r²SCAN+rVV10 gives Ti<sub>3</sub>B<sub>3</sub>N [Cmcm] a cell volume (28 atoms) of 262.4 Å³ and a volume per atom of 9.370 Å³. r²SCAN predicts that BaZn(CO<sub>3</sub>)<sub>2</sub> [R-3c] has a cell volume (hexagonal axes, Z = 6) of 744.0 Å³. PET-OMat-S (machine-learned potential) gives Ba<sub>2</sub>HfZrO<sub>6</sub> [P4/mmm] a unit cell volume of 150.1 Å³ and a number of formula units Z of 1. rev-vdW-DF2 predicts that NbW<sub>3</sub>Se<sub>8</sub> [Imm2] has a unit cell volume (24 atoms) of 501.0 Å³. PET-OMat-S (machine-learned potential) predicts that Cu<sub>3</sub>NS<sub>4</sub> [I-42m] has a cell volume (Z = 2) of 254.3 Å³. r²SCAN predicts that Li<sub>2</sub>HfH<sub>4</sub> [R-3m] has a volume of the unit cell (hexagonal axes) of 185.6 Å³ and a number of atoms in the cell of 21. r²SCAN predicts that CaLu<sub>2</sub>H<sub>6</sub> [I4/mmm] has a unit cell volume (18 atoms) of 200.0 Å³. r²SCAN+D3(BJ)-ATM predicts that W<sub>2</sub>NbIr [Ama2] has a unit cell volume of 254.5 Å³ and a number of atoms in the cell of 16. GGA-PBEsol gives HfTiSi2 [Pmn21] a unit cell volume of 124.8 Å³ and a number of formula units Z of 2. WC predicts that KNa<sub>2</sub>Au<sub>3</sub>SbP [R3m] has a cell volume V (hexagonal axes) of 591.1 Å³ and a number of atoms in the cell of 24. r²SCAN predicts that δ-NbNi<sub>3</sub> has a unit cell volume (Z = 2) of 96.64 Å³. vdW-DF2 predicts that RuOCl<sub>2</sub> [Immm] has a volume of the unit cell of 159.3 Å³, a number of atoms in the cell of 8 and a volume per atom of 19.92 Å³. SevenNet-0 (machine-learned potential) predicts that Ni<sub>12</sub>AlSb<sub>3</sub> [P4/mmm] has a volume of the conventional unit cell (16 atoms) of 200.1 Å³. r²SCAN+rVV10 gives LiIO<sub>4</sub>·3H<sub>2</sub>O [P6<sub>3</sub>mc] a cell volume (Z = 2) of 286.5 Å³. r²SCAN+rVV10 gives C<sub>6</sub>H<sub>16</sub>Cl<sub>2</sub>GeP<sub>2</sub> [C2/c] a unit-cell volume (108 atoms) of 1128 Å³. r²SCAN+rVV10 gives Ag<sub>3</sub>Ru<sub>4</sub>Te<sub>8</sub>SBr [Pmn2<sub>1</sub>] a unit cell volume of 763.6 Å³ and a number of atoms in the cell of 34. r²SCAN gives Cd<sub>3</sub>In [Pm-3m] a volume of the conventional unit cell of 91.04 Å³, a number of atoms in the cell of 4 and a volume per atom of 22.76 Å³. PET-OMAD-S (machine-learned potential) gives Ag<sub>3</sub>AsSe<sub>3</sub> [R3c] a cell volume V (hexagonal axes) of 933.4 Å³, a number of atoms in the cell of 42 and a volume per atom of 22.22 Å³. MS1 predicts that CeRuSbO [P4/nmm] has a unit cell volume of 153.3 Å³, a number of formula units Z of 2 and a volume per atom of 19.16 Å³. LDA predicts that VRh [Cmmm] has a cell volume V (8 atoms) of 103.5 Å³ and a volume per atom of 12.93 Å³. LDA predicts that MgZnS2 [Pmc21] has a volume of the conventional unit cell (8 atoms) of 164.2 Å³. r²SCAN gives CdGa2O2 [Pbca] a unit cell volume (Z = 4) of 350.0 Å³ and a volume per atom of 17.50 Å³. SevenNet-l3i5 (machine-learned potential) gives Ba<sub>3</sub>ZnAs<sub>2</sub>O [P4/mmm] a unit cell volume (Z = 1) of 236.7 Å³. optB86b-vdW predicts that WFe2 [Fd-3m] has a conventional cell volume (Z = 8) of 287.7 Å³. r²SCAN+rVV10 gives Ba2Cu2MgS4 [Fddd] a unit-cell volume of 1615 Å³ and a number of atoms in the cell of 72. r²SCAN predicts that RbKNaAuF6 [F-43m] has a volume of the unit cell (Z = 4) of 639.4 Å³. r²SCAN predicts that ScTiO3 [R3m] has a unit cell volume (hexagonal axes) of 179.5 Å³ and a number of formula units Z of 3. GGA-PBE gives hexagonal WC [P-6m2] a cell volume V (Z = 1) of 20.85 Å³. r²SCAN+rVV10 gives Ca<sub>2</sub>SbI [R-3m] a volume of the conventional unit cell (hexagonal axes, 12 atoms) of 409.7 Å³. WC gives CdO [Fm-3m] a unit cell volume of 103.4 Å³, a number of formula units Z of 4 and a volume per atom of 12.93 Å³. r²SCAN+rVV10 gives HfOSe [P213] a cell volume V (12 atoms) of 193.7 Å³. LDA predicts that Sn<sub>3</sub>CdS<sub>4</sub> [P-43m] has a cell volume V of 238.4 Å³ and a number of formula units Z of 1.